When BaSrO4 (space group C2/m) (at 12 GPa) is calculated with PBEsol, the longest distance from Ba to its first shell of neighbours is 2.608 Å and the change in volume is -13.24 %.